Calculated properties

We ran r2SCAN + spin-orbit coupling on MoSe₂ (No. 187) and found that its valence-band spin splitting Δv is 0.00 meV and its conduction-band spin splitting Δc is 5 meV.

We ran r2SCAN + spin-orbit coupling on C5A3 (Ca₅Al₆O₁₄) and found that its valence-band spin splitting Δv is 1 meV and its conduction-band spin splitting Δc is 0.00 meV.

When CsZn₂AsH₂ (No. 63) is calculated with r2SCAN + spin-orbit coupling, the valence-band spin splitting Δv is 0.00 meV, the valence-band spin-splitting constant is 0.00 eV Å, the conduction-band spin splitting Δc is 0.00 meV and the spin-splitting strength α in the conduction band is 0.00 eV Å.

We ran r2SCAN + spin-orbit coupling on NaIrPbH₆ (No. 216) and found that its valence-band spin splitting Δv is 76 meV, its conduction-band spin splitting Δc is 36 meV and its spin-splitting strength α in the conduction band is 0.50 eV Å.

When SnS2 (Ibam) is calculated with r2SCAN + spin-orbit coupling, the valence-band spin splitting Δv is 0.00 meV, the valence-band spin-splitting constant is 0.00 eV Å, the conduction-band spin splitting Δc is 0.00 meV and the spin-splitting strength α in the conduction band is 0.00 eV Å.

We ran r2SCAN + spin-orbit coupling on Sr₂SnSe₃ (No. 164) and found that its valence-band spin splitting Δv is 0.00 meV, its valence-band spin-splitting constant is 0.00 eV Å, its conduction-band spin splitting Δc is 0.00 meV and its spin-splitting strength α in the conduction band is 0.00 eV Å.

When C₁₆H₁₆Cl₂N₄O₆ (No. 2) is calculated with r2SCAN + spin-orbit coupling, the valence-band spin splitting Δv is 0.00 meV, the valence-band spin-splitting constant is 0.00 eV Å, the conduction-band spin splitting Δc is 0.00 meV and the spin-splitting strength α in the conduction band is 0.00 eV Å.

When elpasolite Cs2NaYF6 (Fm-3m) is calculated with r2SCAN + spin-orbit coupling, the valence-band spin splitting Δv is 0.00 meV, the valence-band spin-splitting constant is 0.00 eV Å, the conduction-band spin splitting Δc is 0.00 meV and the spin-splitting strength α in the conduction band is 0.00 eV Å.

When ZrAsO₄ (No. 8) is calculated with r2SCAN + spin-orbit coupling, the valence-band spin splitting Δv is 2 meV and the conduction-band spin splitting Δc is 6 meV.

We ran r2SCAN + spin-orbit coupling on Mg₂ZnP₂ (No. 156) and found that its valence-band spin splitting Δv is 0.00 meV and its conduction-band spin splitting Δc is 0.00 meV.

We ran r2SCAN + spin-orbit coupling on AgBOF₂ (No. 14) and found that its valence-band spin splitting Δv is 0.00 meV, its valence-band spin-splitting constant is 0.00 eV Å, its conduction-band spin splitting Δc is 0.00 meV and its spin-splitting strength α in the conduction band is 0.00 eV Å.

We ran r2SCAN + spin-orbit coupling on TlH₅P₂O₈ (No. 15) and found that its valence-band spin splitting Δv is 0.00 meV, its valence-band spin-splitting constant is 0.00 eV Å, its conduction-band spin splitting Δc is 0.00 meV and its spin-splitting strength α in the conduction band is 0.00 eV Å.